Computed values

RuAlBa2O6 in Fm-3m, #225 / HSE / calculated least direct gap 2.11 eV